{"compound": "Na4Sb3Br3", "space_group": "Cm", "method": "MACE-MPA-0 (machine-learned potential)", "conventional cell volume [Å³]": 712.0, "number of formula units Z": 2}
{"compound": "trigonal Li6VMn2F18", "space_group": "P321", "method": "PBE+U", "conventional cell volume [Å³]": 297.3, "number of formula units Z": 1}
{"compound": "tetragonal BaCe2NiS5", "space_group": "I4/mcm", "method": "r2SCAN meta-GGA", "conventional cell volume (Z = 4) [Å³]": 833.8}
{"compound": "rhombohedral AcScO3", "space_group": "R3m", "method": "r2SCAN+rVV10", "conventional cell volume (hexagonal axes) [Å³]": 241.3, "number of formula units Z": 3}
{"compound": "YRuIn", "space_group": "P-62m", "method": "r2SCAN meta-GGA", "conventional cell volume [Å³]": 189.9, "number of atoms in the cell": 9}
{"compound": "orthorhombic HfTi2ZrO8", "space_group": "Pmm2", "method": "MACE-MPA-0 (machine-learned potential)", "conventional cell volume [Å³]": 158.7, "number of formula units Z": 1}
{"compound": "tetragonal Bi4P", "space_group": "I4/mmm", "method": "DFT (PBE)", "conventional cell volume [Å³]": 284.9, "number of atoms in the cell": 10, "volume per atom [Å³]": 28.49}
{"compound": "Ti4Ag9C3", "space_group": "P-3m1", "method": "r2SCAN meta-GGA", "conventional cell volume (16 atoms) [Å³]": 240.0}
{"compound": "tetragonal CaNiO2", "space_group": "P4/mmm", "method": "DFT-LDA", "conventional cell volume (4 atoms) [Å³]": 42.86}
{"compound": "cubic Cs2PdF6", "space_group": "Fm-3m", "method": "DFT (PBEsol)", "conventional cell volume [Å³]": 714.5, "number of formula units Z": 4, "volume per atom [Å³]": 19.85}
{"compound": "ScTi3", "space_group": "Cmcm", "method": "r2SCAN meta-GGA", "conventional cell volume (16 atoms) [Å³]": 301.0, "volume per atom [Å³]": 18.81}
{"compound": "tetragonal VRuCo2", "space_group": "P4/mmm", "method": "rSCAN", "conventional cell volume [Å³]": 46.20, "number of formula units Z": 1}
{"compound": "IrNiSb", "space_group": "P4/nmm", "method": "AM05", "conventional cell volume (6 atoms) [Å³]": 91.05}
{"compound": "monoclinic PdSnSe4", "space_group": "P2_1/c", "method": "DFT-LDA", "conventional cell volume [Å³]": 271.4, "number of formula units Z": 2}
{"compound": "rhombohedral Nb7Ir6", "space_group": "R-3m", "method": "r2SCAN meta-GGA", "conventional cell volume (hexagonal axes) [Å³]": 642.3, "number of formula units Z": 3, "volume per atom [Å³]": 16.47}
{"compound": "SnSiGe2", "space_group": "R3m", "method": "DFT (PBEsol)", "conventional cell volume (hexagonal axes) [Å³]": 298.0, "number of atoms in the cell": 12}